DFT results

Within r2SCAN, cubic CrPtSb (space group No. 216) is found to have a total magnetic moment of 0.00 μB/formula unit.
Within r2SCAN+U+rVV10, monoclinic MoTcCl₇ (space group No. 14) is found to have a total magnetic moment of 0.00 μB/formula unit.
NaGdHgF6 (space group P3) was studied in r2SCAN (remark: the magnetic order is undecided), where its total magnetic moment equals 7.00 μB/formula unit.
Within r2SCAN+rVV10, trigonal Sr₃Au₂Zn₂P₄ (space group No. 164) is found to have a total magnetic moment of 0.00 μB/formula unit.
Within r2SCAN, orthorhombic AgMg₂AlS₄ (space group No. 31) is found to have a total magnetic moment of 0.00 μB/formula unit.
tetragonal Fe₂Rh₃BeAl₄ (space group No. 123) was studied in r2SCAN, where its total magnetic moment equals 0.00 μB/formula unit.
Within r2SCAN, orthorhombic Fe₃NiAsP (space group No. 31) (remark: another spin order may be lower) is found to have a total magnetic moment of 4.60 μB/formula unit.
Within HSE06, tetragonal Ti₄MnCu₃ (space group No. 123) is found to have a total magnetic moment of 3.18 μB/formula unit.
Within AM05, Mn3VCr3Ru (space group Pmmm) (remark: doubtful; another spin order may be lower) is found to have a total magnetic moment of 3.57 μB/formula unit.
monoclinic CuO (space group C2/c) was studied in r2SCANh (remark: it relaxed far from the starting structure; in its own antiferromagnetic order), where its total magnetic moment equals 0.00 μB/formula unit.
KLaMg7As6 (space group P312) was studied in r2SCAN, where its total magnetic moment equals 0.00 μB/formula unit.
orthorhombic TaOF₃ (space group No. 63) was studied in r2SCAN, where its total magnetic moment equals 0.00 μB/formula unit.
monoclinic TiNb₂C₃ (space group No. 12) was studied in r2SCAN, where its total magnetic moment equals 0.00 μB/formula unit.
Within r2SCAN, monoclinic CsBiPtO₃ (space group No. 12) is found to have a total magnetic moment of 0.00 μB/formula unit.
Within PBE+U, Rb2K2Ni3O6 (space group C2/m) (remark: another spin order may be lower) is found to have a total magnetic moment of 2.00 μB/formula unit.
β-Fe₂PO₅ (space group No. 141) was studied in PBEsol, where its total magnetic moment equals 0.00 μB/formula unit.